Q: What does r2SCAN+U give for BaMnIrO6(0001) surface [P312, trigonal] (outermost layer half a plane of Ba, subsurface 3 O)?
A: The outer atoms move out from slab middle (Ba) is -0.44 Å.

Q: What does DFT (r2SCAN) give for Ba2NiSn3 [Fmmm, orthorhombic]?
A: The nearest neighbours (Ni–Sn) is 2.48 Å and the nearest neighbours (Ba–Sn) is 3.67 Å.

Q: What does r2SCAN+rVV10 give for C18H16BNO4 [Cc, monoclinic]?
A: The nearest neighbours (H–N) is 1.04 Å, the nearest neighbours (C–H) is 1.08 Å, the nearest neighbours (C–N) is 1.34 Å, the nearest neighbours (C–O) is 1.35 Å and the nearest neighbours (B–O) is 1.46 Å.

Q: What does r2SCAN+rVV10 give for CsLiPaTe4 [P2_1/m, monoclinic]?
A: The mean Bader basin volume (Cs) is 38.8 Å³, the mean Bader basin volume (Li) is 3.7 Å³, the mean Bader basin volume (Pa) is 22.2 Å³ and the mean Bader basin volume (Te) is 43.1 Å³.

Task: estimate the r2SCAN+rVV10 result for InGa2UBr8 [P2/m, monoclinic].
Answer: sizes of spin moments (with spin-orbit coupling, U) 2.59 μB and net spin moment (with spin-orbit coupling) 2.90 μB per formula unit

Task: estimate the r2SCAN+U result for Ag2NiPO4 [Pmn21].
Answer: mean Bader charge (Ag) 0.39 e, mean Bader charge (Ni) 1.32 e, mean Bader charge (P) 3.86 e and mean Bader charge (O) -1.49 e

Q: What does DFT (r2SCAN) give for BaCuInSn2 [Imm2, orthorhombic]?
A: The plasma frequency is 3.94 eV, the rms Fermi velocity is 7.30 ×10⁵ m/s, the resistivity times mean free path is 24.6 ×10⁻¹⁶ Ω m², the lowest plasma frequency is 3.15 eV, the highest plasma frequency is 4.72 eV and the resistivity times mean free path along best axis is 18.0 ×10⁻¹⁶ Ω m².

Q: What does hybrid DFT (HSE06) give for A-site-ordered perovskite HoCu3Mn4O12 (remark: 4f levels left out)?
A: The calculated gap of one spin is 3.35 eV.

Q: What does r2SCAN+DMFT at 600 K with a fixed double counting give for Co3MoN4 [P-43m, cubic] (double counting: fixed, bands: r2scan, kelvin: 600)?
A: The magnetic ions' share of the states at the poorer edge of the gap by DMFT, taken as 0 if there is no gap or a wide band sets it is 0.00 %.

Q: What does DFT (r2SCAN) give for Ca2WN3 [P-1, triclinic]?
A: The electron density of states mass is 1.4 m_e, the effective density of conduction states at 300 K is 4.1e+19 per cm³, the distance to the next conduction band is 0.65 eV, the hole mass is 2.3 m_e, the hole density of states mass is 4.0 m_e and the effective density of valence states at 300 K is 2e+20 per cm³.

Q: What does r2SCAN with HSE06 band edges give for Bi vacancy in BiCuW2O8 [P-1] (in the growth that favours it most) (remark: further charges may be stable)?
A: The formation energy with Fermi level at valence band top (charge -2) is 2.52 eV and the formation energy with Fermi level at valence band top (charge -3) is 3.11 eV.

Task: estimate the HSE06 + spin-orbit coupling result for electron carriers in wollastonite (CaSiO3) [P-1, triclinic].
Answer: Seebeck coefficient at 300 K (doping 1e+18 per cm³) -401 μV/K, Seebeck coefficient at 300 K (doping 1e+19 per cm³) -211 μV/K and Seebeck coefficient at 300 K (doping 1e+20 per cm³) -67 μV/K

Task: estimate the DFT (r2SCAN) result for AcIrBeN [P4/nmm, tetragonal].
Answer: reflectance (450 nm) 41 %, reflectance (550 nm) 55 %, reflectance (633 nm) 56 % and reflectance (650 nm) 57 %

Q: What does r2SCAN+U+rVV10 give for PbVOBr4 [C2, monoclinic]?
A: The formation energy is -1.27 eV/atom.

Task: estimate the DFT (r2SCAN) result for CdZn4Se5 [R3m].
Answer: electron Frohlich coupling 0.386, electron polaron binding 11 meV, electron polaron mass 0.13 m_e, hole Frohlich coupling 1.13 and hole polaron binding 34 meV

Q: What does PBEsol+DMFT give for CuAu-I-type RhMn?
A: The largest lasting moment of a d shell in the paramagnet is 3.104 μB and the largest instantaneous moment of a d shell is 3.395 μB.